Calculated properties

| formula | symmetry | case | experiment | method | remark | result |
|---|---|---|---|---|---|---|
| orthorhombic Pt<sub>5</sub>Nb | Cmmm | - | - | r2SCAN | - | intraband plasma frequency 4.41 eV; r.m.s. Fermi speed 4.02 ×10⁵ m/s; ρ·λ 11.2 ×10⁻¹⁶ Ω m²; lowest plasma frequency ω<sub>p</sub> 3.57 eV; maximum plasma energy ħω_p 4.86 eV; figure of merit ρλ along the optimal transport axis 9.53 ×10⁻¹⁶ Ω m² |
| Lu2Ti4O11 | C2/c | Mg on Lu's site | - | DD-RSH-CAM | - | (+/0) CTL above the VBM 1.59 eV; donor ionization energy (+/0) 4.42 eV; acceptor ionization energy (0/-) 1.89 eV; (0/-) CTL below the CBM 4.11 eV |
| cubic InP | F-43m | Be<sub>In</sub>-Zn<sub>In</sub> | - | HSE06 | - | total magnetisation (charge state -2) 0 μ_B |
| tetragonal MoWGe<sub>4</sub> | P4/mmm | - | - | rMS-RPBEl | - | V/N 15 Å3/atom |
| Sc4AsTe3 | Cmmm | on the lattice of La4AsTe3 | - | PBEsol | - | mean distance to the closest neighbouring atom 2.994 Å; mean bond length between the Sc site and its 6 nearest neighbours 3.178 Å |
| C12H7CuF5N | P-1 | - | - | r²SCAN+rVV10 | - | average QTAIM charge of N -1.34 e; average QTAIM charge of H 0.07 e; average QTAIM charge of Cu 0.51 e; average QTAIM charge of C 0.31 e; average QTAIM charge of F -0.68 e |
| K4AgZn3F12 | Im-3m | - | - | HSE06 | - | magnitude of the largest Ag magnetic moment within atomic spheres 0.62 μ_B |
| cubic AgBC<sub>4</sub>N<sub>4</sub> | P-43m | - | - | r2SCAN | - | Fröhlich α (electrons) 4.60; E<sub>b</sub> (electron polaron) 78 meV; electron polaron effective mass 8.9 m0; Fröhlich coupling constant α for holes 6.77; average energy of the polar longitudinal-optic modes 16 meV |
| hexagonal NbHfB<sub>4</sub> | P6/mmm | - | - | r2SCAN | - | computed electronic band gap 0.0 eV |
| monoclinic Ru<sub>4</sub>Ag<sub>4</sub>O<sub>13</sub> | P2/c | - | - | r2SCAN | - | D<sub>calc</sub> 6.73 g/cm³; decomposition energy ΔE<sub>d</sub> (compound minus competing phases) 32 meV atom⁻¹; crystal binding energy relative to isolated atoms 4.24 eV/atom; Fermi-level density of states 0.31 per eV per atom |
| hexagonal GaPtZr | P6<sub>3</sub>/mmc | +1.5% strain applied along the [11-20] axis | - | rev-vdW-DF2 | - | lowest ω<sub>opt</sub>(Γ) (< 0 if imaginary) 51.93 cm-1 |
| orthorhombic TaAg<sub>2</sub>CsS<sub>4</sub> | Ama2 | - | - | r²SCAN+rVV10 | - | formation energy -0.9 eV/atom |
| Hg3CdTe4 | P-43m | - | - | r²SCAN+rVV10 | - | ⟨ω<sub>ph</sub>⟩ 88 cm-1; T<sub>D</sub> derived from the average phonon frequency 168 K; largest gap in the phonon spectrum 19 cm-1; vibrational energy at 0 K 16.3 meV atom⁻¹; c<sub>v</sub> at 298 K 0.160 kJ/(kg K) |
| monoclinic AgBrCl | Cm | - | - | r²SCAN+rVV10 | - | Cl-site V<sub>zz</sub> -12.5 ×10²¹ V/m²; asymmetry parameter η of the Cl EFG tensor 0.08; magnitude of the Cl quadrupole coupling constant 24.7 MHz; highest Cl NQR frequency 12.4 MHz |
| monoclinic TiLiRb<sub>2</sub>Cl<sub>6</sub> | C2/m | - | - | r²SCAN+U+rVV10 | - | m<sub>h</sub>* (∥ b) 34 m0; hole effective mass at 9° from the c axis 38 m0 |
| tetragonal Hf<sub>5</sub>Ba<sub>6</sub>S<sub>16</sub> | I4/mmm | (001) slab, top layer S, then Ba, from the bulk band edges | - | r²SCAN+rVV10 | - | surface ionisation energy 4.2 eV |
| rhombohedral InFBrI | R3m | - | - | SevenNet-l3i5+D3(BJ) (machine-learned potential) | - | lowest ω<sub>opt</sub>(Γ) (< 0 if imaginary) 55.67 cm-1 |
| R-3m Bi4Te3(10-14) on F-43m ZnTe(111)B | - | - | - | r²SCAN+rVV10 | - | interface separation energy 0.56 J/m^2; minimum atom–atom distance between film and substrate 2.69 Å; interface dipole potential -1.22 eV |
| USe2Br2 | C2/m, #12 | - | - | r²SCAN+rVV10 | - | distance between nearest selenium atoms 2.33 Å; d<sub>NN</sub>(U–Br) 2.86 Å |
| monoclinic Y<sub>2</sub>LaTl<sub>3</sub>Te<sub>6</sub> | C2/m | - | - | r²SCAN+rVV10 | - | d<sub>NN</sub>(Y–Te) 3.09 Å; d<sub>NN</sub>(La–Te) 3.20 Å; d<sub>NN</sub>(Tl–Te) 3.39 Å |
| monoclinic DyLi<sub>2</sub>SbS<sub>4</sub> | P2/m | - | - | r²SCAN shifted to the HSE06 gap | - | principal refractive index at 589 nm (axis close to the bc-plane normal) 2.92; n<sub>b</sub>(589 nm) 3.19; n (λ = 589 nm, E at 7° to c) 3.21 |
| orthorhombic BiSbTe | Pnma | temp. 600 K | - | r²SCAN+rVV10 | - | lattice thermal conductivity κ<sub>L</sub> in the a direction 0.46 W/m·K; κ<sub>ph</sub> ∥ b 0.98 W/m·K; κ<sub>L</sub> along c 0.31 W/m·K |
| rhombohedral Ag<sub>6</sub>Pt<sub>7</sub> | R-3m | - | - | r2SCAN | - | interband contribution to ε<sub>2</sub> at 3 eV 11; interband contribution to ε<sub>2</sub> at 5 eV 5.1 |
| triclinic In<sub>2</sub>ZnSe<sub>2</sub>S<sub>2</sub> | P1 | - | - | r²SCAN+rVV10 shifted to the HSE06 gap | - | refractive index in the long-wavelength limit 2.49; electronic dielectric constant 6.20; n at 589 nm 2.72; long-wavelength Δn 0.038; refractive-index anisotropy at 589 nm 0.098; direct-transition absorption onset at α = 1 × 10⁴ cm⁻¹ 2.27 eV |
| tetragonal CuRuBa<sub>2</sub>N | P4/mmm | - | - | HSE06 | doubtful: it includes the strain energy of another functional's geometry | formation energy -0.2 eV/atom |
| orthorhombic SnGd<sub>2</sub>S<sub>5</sub> | Pbam | - | density = 5.907 g/cm³ (orthorhombic, from X-ray cell) | r2SCAN | - | hull distance 2 meV atom⁻¹; crystal binding energy relative to isolated atoms 4.91 eV/atom; D<sub>calc</sub> 5.80 g/cm³; formation energy with SOC -1.653 eV/atom |
| trigonal RhMnSrO<sub>6</sub> | P312 | - | - | r2SCAN | - | mean on-site interatomic force constant (IFC) for Sr 87 N/m; mean on-site interatomic force constant (IFC) for Mn 369 N/m; mean on-site interatomic force constant (IFC) for Rh 600 N/m; mean on-site interatomic force constant (IFC) for O 204 N/m |
| trigonal Al<sub>2</sub>Cr<sub>3</sub>NbC<sub>2</sub> | P3m1 | - | - | MS-PBEl | - | formation energy -0.1 eV/atom |
| monoclinic AuBrCl | P2<sub>1</sub>/c | - | - | r²SCAN+rVV10 | - | V/N 25 Å3/atom |
| Na2MgCrF7 | Imma | - | - | r²SCAN+U | - | modulus of rigidity 40 GPa; modulus of elasticity in tension 101 GPa |
| K2TlCl3 | Immm | (001) surface, 20.0 Å film | - | PBEsol | - | computed electronic band gap 3.6 eV |
| tetragonal Al<sub>2</sub>CoMn | I4/mmm | - | - | r2SCAN | - | real part ε<sub>1</sub> of the complex permittivity for 633 nm light 3.9; imaginary permittivity ε″ at 633 nm 31 |